Simulation summary

* tetragonal As2Cd in I4122: PBE+D3(BJ) cell volume (12 atoms) 296.3 Å³, volume per atom 24.69 Å³
* K2Mg2PAs in P4mm: LAK volume of the unit cell 153.9 Å³, number of formula units Z 1
* monoclinic LiSSc4Se5 in C2/m: r²SCAN unit-cell volume (22 atoms) 472.1 Å³
* orthorhombic AlRu3Ta2 in Cmmm: r2SCAN+SOC unit cell volume 178.8 Å³, number of formula units Z 2, volume per atom 14.90 Å³
* monoclinic BiCs4O5Sb in Cm: HSE unit cell volume (22 atoms) 626.5 Å³
* SnSi2C3 in P63mc: PET-OMat-S (machine-learned potential) volume of the conventional unit cell 148.7 Å³, number of atoms in the cell 12
* tetragonal LiNaRb2Te2 in P-4m2: HSE unit cell volume 211.8 Å³, number of formula units Z 1, volume per atom 35.30 Å³
* cubic Rb2Se: r2SCAN+rVV10 volume of the unit cell (Z = 4) 508.1 Å³, volume per atom 42.34 Å³
* tetragonal AgBr2CsI in I4/mmm: PBEsol+D3(BJ) (remark: doubtful) volume of the conventional unit cell (20 atoms) 629.3 Å³
* orthorhombic Co7Fe2Si3 in Immm: r²SCAN conventional cell volume (24 atoms) 258.7 Å³
* cubic Ba4LaO12Ta3 in Im-3m: r²SCAN cell volume V (40 atoms) 602.8 Å³
* triclinic Cl12ReTe2 in P-1: rev-vdW-DF2 unit cell volume (Z = 1) 401.2 Å³
* γ-MnO2 in C2/m: HSE (remark: not the ground state) unit-cell volume (Z = 6) 172.9 Å³, volume per atom 9.606 Å³
* rhombohedral GaIn3P4 in R3m: PET-OMat-S (machine-learned potential) unit cell volume (hexagonal axes, 24 atoms) 601.1 Å³
* monoclinic CaCl3Li in C2/m: r²SCAN volume of the conventional unit cell 502.2 Å³, number of formula units Z 4
* rhombohedral La2Rh3Zn in R-3m: r2SCAN+SOC volume of the unit cell (hexagonal axes) 340.4 Å³, number of formula units Z 3, volume per atom 18.91 Å³